Mg-substituted CHA-type AlPO4 in the H-form / PBE-D3 / NH3 binding energy (BE): 169 kJ/mol / H2O binding energy (BE): 101 kJ/mol / PH3 binding energy (BE): 73.1 kJ/mol / Df: 3.4 Å